Simulation summary

With rVV10, we obtain for Sc₂N (R3̄m) a conventional cell volume (hexagonal axes, Z = 6) of 291.4 Å³.
With r2SCAN meta-GGA, we obtain for Cd₂ZnO₃ (Imm2) a conventional cell volume of 175.4 Å³ and a number of atoms in the cell of 12.
With r2SCAN meta-GGA, we obtain for monoclinic Cu₂GeS₃ a conventional cell volume (Z = 4) of 438.7 Å³ and a volume per atom of 18.28 Å³.
With optB88-vdW, we obtain for gamma-TiAl (P4/mmm) a conventional cell volume of 32.22 Å³ and a number of atoms in the cell of 2.
With MACE-MPA-0 (machine-learned potential), we obtain for Y₃CoAg₂ (P4/mmm) a conventional cell volume of 135.6 Å³ and a number of formula units Z of 1.
Calculations on Lu₂TiO₅ (C2/c) with r2SCAN meta-GGA yield a conventional cell volume (32 atoms) of 401.3 Å³ and a volume per atom of 12.54 Å³.
Calculations on La₂CuSbS₅ (Ima2) with GGA-PBE yield a conventional cell volume of 781.2 Å³, a number of atoms in the cell of 36 and a volume per atom of 21.70 Å³.
With r2SCAN meta-GGA, we obtain for CaPaP₂ (I4₁/amd) a conventional cell volume (16 atoms) of 374.1 Å³.
With GGA-PBEsol, we obtain for GeZrTi₂O₈ (P4̄m2) a conventional cell volume of 120.8 Å³ and a number of atoms in the cell of 12.
With r2SCAN meta-GGA, we obtain for Ta₂Ga₃As (Amm2) a conventional cell volume of 194.3 Å³ and a number of formula units Z of 2.
Calculations on YMoN₂ (Pnma) with r2SCAN meta-GGA yield a conventional cell volume (16 atoms) of 192.0 Å³ and a volume per atom of 12.00 Å³.
With r2SCAN meta-GGA, we obtain for Mn₈AlSi₇N₁₆ (I4̄) a conventional cell volume of 677.8 Å³, a number of formula units Z of 2 and a volume per atom of 10.59 Å³.